Computed values

Compound; Space group; Theory; Result
MgZnCd4O6; #5; PBEsol; "unit cell volume 351.7 Å³; number of atoms in the cell 24; volume per atom 14.65 Å³"
Hf2MoCN2; #44; PW91; "volume of the unit cell 139.0 Å³; number of atoms in the cell 12"